First-principles data

Task: estimate the r2SCAN result for LaZrNi10 in Pmmm.
Answer: number of electrons in occupied 3d states per Ni atom 8.8 and occupied Ni 3d band centre relative to EF -2.04 eV

Q: What does HSE12s give for K4H4TeSSe2 in Cm?
A: The wavenumber of the lowest-lying optical phonon at the Brillouin zone centre (negative if imaginary) is 36.30 cm-1.

Task: estimate the r²SCAN+rVV10 result for NbSb2(001) deposited on Mo(110).
Answer: ideal work of separation (W_sep) 4.12 J/m^2, shortest distance across the interface 2.59 Å and Φ(NbSb2) − Φ(Mo) -0.96 eV

Task: estimate the r2SCAN result for CrTa2Se4 in C2/m.
Answer: absolute value of the spin moment μS at the Cr site (SOC included) 3.39 μ_B

Q: What does r2SCAN give for clinokurchatovite (CaMgB2O5)?
A: The elastic tensor component C11 is 259 GPa, the elastic tensor component C12 is 61.1 GPa, the elastic tensor component C13 is 101 GPa, the elastic tensor component C22 is 176 GPa, the elastic tensor component C23 is 47.1 GPa and the elastic tensor component C33 is 190 GPa.

Q: What does r2SCAN give for NdCu2Ge2 in I4/mmm?
A: The shear modulus μ is 61.9 GPa, the elastic modulus (E) is 156 GPa, the transverse contraction ratio is 0.26, the D_calc is 7.94 g/cm^3, the bulk modulus of elasticity is 107 GPa and the AU is 0.12.

Task: estimate the r²SCAN+rVV10 result for BiSbF8 in P21/m.
Answer: ⟨V_Bader⟩(Bi) 16.0 Å^3, ⟨V_Bader⟩(Sb) 8.2 Å^3 and ⟨V_Bader⟩(F) 14.8 Å^3

Task: estimate the r2SCAN result for Ti8ON3 in C2/m.
Answer: heat of formation -1.57 eV per atom

Q: What does HSE06 with spin–orbit coupling give for valence-band holes in Al6C3N2 in R-3m?
A: The thermoelectric power (TEP) at 900 K with doping of 1e+18 per cubic centimetre is -179 μV/K, the thermoelectric power (TEP) at 900 K with doping of 1e+19 per cubic centimetre is -144 μV/K, the thermoelectric power (TEP) at 900 K with doping of 1e+20 per cubic centimetre is 176 μV/K and the thermoelectric power (TEP) at 900 K with doping of 1e+21 per cubic centimetre is 131 μV/K.

Q: What does r2SCAN give for NiOBr in Pmmn (keeping the TiOBr lattice)?
A: The electronic density of states near the Fermi level (within about 0.2 eV) is 0.435 states/eV per atom, the spin polarization near the Fermi level is 98.17 % and the largest single-site spin moment (m_max) is 1.081 μ_B.

Q: What does r2SCAN give for Sr4CaTe5 in I4/mmm (remark: doubtful)?
A: The electron band mass is 0.36 m₀.

Task: estimate the r2SCAN result for the (100) surface of Ti3AlN in Pm-3m (ending in Ti2N over TiAl).
Answer: workfunction 3.69 eV